{"formula": "CaGa2O4", "sg": "Fd-3m", "xc": "r2SCAN", "electron effective mass [m_0]": 0.32}
{"formula": "orthorhombic Al2Au3", "sg": "Pnma, orthorhombic", "xc": "r2SCAN", "PDOS(EF) of gold 5d orbitals per eV per atom of Au": 0.061, "PDOS(EF) of aluminum 3p orbitals per eV per atom of Al": 0.25}
{"formula": "Bi4O7", "sg": "P-1", "case": "electrons", "xc": "r2SCAN + SOC", "S at carrier concentration 1e+18 cm⁻³ and T = 300 K [uV/K]": -540, "S at carrier concentration 1e+19 cm⁻³ and T = 300 K [uV/K]": -343, "S at carrier concentration 1e+20 cm⁻³ and T = 300 K [uV/K]": -156, "S at carrier concentration 1e+21 cm⁻³ and T = 300 K [uV/K]": -36}
{"formula": "Ga5N4P", "sg": "Imm2", "xc": "r2SCAN", "lowest optical-branch frequency at the BZ center (negative for an imaginary mode) [cm-1]": 107.6}
{"formula": "LaTe (100) (Fm-3m)/CaCN2 (11-20) (R-3m) stack", "xc": "r2SCAN+rVV10", "shortest interatomic distance across the interface [angstrom]": 2.60, "interfacial dipole energy [eV]": 1.26}
{"formula": "trigonal CrPdBa2O6", "sg": "P-3m1, trigonal", "xc": "r2SCAN", "shortest Cr–O bond length [angstrom]": 1.93, "shortest Pd–O bond length [angstrom]": 2.00, "shortest Ba–O bond length [angstrom]": 2.87}
{"formula": "ZnSe", "case": "Zn-site Ni (Ni_Zn)", "xc": "r2SCAN with HSE06 band edges", "remark": "further charges may be stable", "(+/0) thermodynamic transition level above the valence band edge [eV]": 0.26, "(+/0) thermodynamic transition level below the conduction band edge [eV]": 2.15, "(0/−) thermodynamic transition level above the valence band edge [eV]": 1.82, "(0/−) thermodynamic transition level below the conduction band edge [eV]": 0.59, "measured": "ZnSe (F-43m): defect level above the valence band 0.16 eV (for Ni, single donor (0/+)), defect level above the valence band 1.85 eV (for Ni, single acceptor (0/-)), defect level above the valence band 1.85 eV (for Ni, acceptor (-/0), substitutional on cation site)"}
{"formula": "monoclinic ZnCs4Se3", "sg": "P21/m, monoclinic", "xc": "G0W0@r2SCAN (with r2SCAN's spin-orbit coupling added)", "calculated direct bandgap Eg,dir (G0W0 with SOC) [eV]": 3.69, "calculated G₀W₀+SOC gap difference Eg(direct) − Eg(fundamental) [eV]": 0.00}